Simulation summary

Within HSE06 with spin–orbit coupling, the junction between Mg0.125Zn0.875O and Cd0.0625Zn0.9375O on a (10−10) GaN substrate is found to have an electron barrier from the first layer into the second of -0.301 eV, a calculated first layer's gap of 2.742 eV and a calculated second layer's gap of 2.294 eV.